Calculated properties

[DFT (r2SCAN)] CuMnGaSe₃ (Cm, #8), at 300 K: 50% quantile of the κ_L-weighted phonon frequency distribution for a 100 nm grain size = 46 cm^-1, 90% quantile of the κ_L-weighted phonon frequency distribution for a 100 nm grain size = 105 cm^-1
[DFT (r2SCAN)] Sr₂Zn₂Sb₂O (P6₃/mmc, #194), at 300 K: 50% quantile of the κ_L-weighted phonon frequency distribution for a 100 nm grain size = 65 cm^-1, 90% quantile of the κ_L-weighted phonon frequency distribution for a 100 nm grain size = 123 cm^-1
[DFT (r2SCAN)] LaHfSbO₆ (P312, #149), at 600 K: 50% quantile of the κ_L-weighted phonon frequency distribution for a 100 nm grain size = 66 cm^-1, 90% quantile of the κ_L-weighted phonon frequency distribution for a 100 nm grain size = 250 cm^-1
[DFT (r2SCAN)] aluminium niobate (AlNbO₄) (P2/c, #13), at 300 K: 50% quantile of the κ_L-weighted phonon frequency distribution for a 100 nm grain size = 137 cm^-1, 90% quantile of the κ_L-weighted phonon frequency distribution for a 100 nm grain size = 381 cm^-1
[DFT (r2SCAN)] Ca₂MgAsP (Cmc2₁, #36), at 600 K: 50% quantile of the κ_L-weighted phonon frequency distribution for a 100 nm grain size = 69 cm^-1, 90% quantile of the κ_L-weighted phonon frequency distribution for a 100 nm grain size = 177 cm^-1
[r2SCAN+rVV10] magnesium indium selenide (MgIn₂Se₄) (R3̄m, #166), at 300 K: 50% quantile of the κ_L-weighted phonon frequency distribution for a 100 nm grain size = 52 cm^-1, 90% quantile of the κ_L-weighted phonon frequency distribution for a 100 nm grain size = 89 cm^-1
[r2SCAN+rVV10] PdGeO₄ (C2/m, #12), at 600 K: 50% quantile of the κ_L-weighted phonon frequency distribution for a 100 nm grain size = 124 cm^-1, 90% quantile of the κ_L-weighted phonon frequency distribution for a 100 nm grain size = 287 cm^-1
[DFT (r2SCAN)] BaPdPtO6 (P312), at 600 K: 50% quantile of the κ_L-weighted phonon frequency distribution for a 100 nm grain size = 70 cm^-1, 90% quantile of the κ_L-weighted phonon frequency distribution for a 100 nm grain size = 251 cm^-1